Cu2RuV [P4/mmm] by TM (remark: another spin order may be lower) => net moment per formula unit 0.81 μB
VZr4O3N2 [R-3m] by MS-B86bl (remark: another spin order may be lower) => net moment per formula unit 2.27 μB
MoYSbO7 [P21/m] by r²SCAN+rVV10 => net moment per formula unit 0.00 μB
MnInCu2Se4 [I-42m] by HSE12 => net moment per formula unit 4.0 μB
Co3Fe3Cr2Mn3Si5 [R3m] by DFT (LDA) (remark: doubtful; another spin order may be lower) => net moment per formula unit 8.09 μB
CaRhF6 [R-3] by DFT (r2SCAN) => net moment per formula unit 1.00 μB
C36 TiCo2 [P63/mmc] by DFT (r2SCAN) => net moment per formula unit 2.00 μB
VCrF6 [R-3] by DFT (r2SCAN) => net moment per formula unit 5.00 μB